compound; symmetry; system; functional; remark; magnetic moment per atom [μB/atom]
rhombohedral Nb6Cu7; R-3m; -; DFT (r2SCAN); -; 0.17
KCuTe2Se2; P21; -; DFT (r2SCAN); -; 0.00
trigonal CrTiSi3C5; P3m1; under biaxial strain of -0.5% in the (0001) plane; DFT (LDA); -; 0.20
monoclinic CrRh3O6; P2_1/c; -; r2SCAN+U; -; 0.00
La2HfO4; R3m; -; DFT (r2SCAN); the magnetic order is undecided; 0.10
rhombohedral Cr3SiTe3; R-3m; -; DFT (r2SCAN); -; 0.46
orthorhombic Fe6AlB2; Immm; -; DFT (r2SCAN); -; 1.57
trigonal CaBe2As2; P-3m1; -; r2SCANh; -; 0.00
orthorhombic CoIr3; Imm2; -; DFT (r2SCAN); -; 0.77
orthorhombic CsCdNpTe3; Cmcm; -; r2SCAN+rVV10; -; 0.67
hexagonal LiSr2SiCl; P6_3/mmc; -; r2SCAN+rVV10; -; 0.00
monoclinic CuS2; P2/m; -; r2SCAN+rVV10; -; 0.00
monoclinic YFeO3; C2/m; -; r2SCAN+U; -; 0.00
monoclinic AcZrNbO6; P2_1/c; -; PBE0; -; 0.00
CoPt7; I4/mmm; -; AM05; -; 0.43
cubic Mn6Ni16As7; Fm-3m; -; DFT (r2SCAN); -; 0.89